{"compound": "Ag₂BeSnS₄", "space_group": "#121", "method": "ensemble Monte Carlo (on r2SCAN's valleys corrected by HSE06)", "electron vd (20 kV/cm) [10⁷ cm/s]": 0.862}